First-principles data

Crystal  Space group  Case  Theory  Result
pyrochlore Ru2Lu2O7  -  double counting: following, kelvin: 600  r2SCAN+DMFT at 600 K, paramagnetic  paramagnetic DMFT band gap 0.0 eV; maximum single-axis long-lived local moment of the paramagnetic phase from DMFT 1.63 μB; highest DMFT-calculated instantaneous local moment along the quantization axis 2.04 μB
CuTiSi  Pnma, orthorhombic  -  r2SCAN+DMFT at 600 K with a fixed double counting, paramagnetic  paramagnetic DMFT band gap 0.0 eV; DFT+DMFT mass enhancement factor 1.16; γ_DMFT per f.u. 4.4 mJ/(mol K²); highest DMFT-calculated instantaneous local moment along the quantization axis 1.62 μB; maximum single-axis long-lived local moment of the paramagnetic phase from DMFT 0.16 μB
VSi2N4  P6_3/mmc, hexagonal  double counting: fixed, bands: pbesol, kelvin: 600  PBEsol+DMFT at 600 K with a fixed double counting, paramagnetic  paramagnetic DMFT band gap 0.0 eV; DFT+DMFT mass enhancement factor 1.86; γ_DMFT per f.u. 15.1 mJ/(mol K²); maximum single-axis long-lived local moment of the paramagnetic phase from DMFT 0.54 μB; highest DMFT-calculated instantaneous local moment along the quantization axis 1.70 μB
MnSi2P4  Cm, monoclinic  double counting: fixed, bands: pbesol, kelvin: 600  PBEsol+DMFT at 600 K with a fixed double counting, paramagnetic  paramagnetic DMFT band gap 0.0 eV; DFT+DMFT mass enhancement factor 1.72; γ_DMFT per f.u. 24.1 mJ/(mol K²); maximum single-axis long-lived local moment of the paramagnetic phase from DMFT 0.76 μB; highest DMFT-calculated instantaneous local moment along the quantization axis 1.91 μB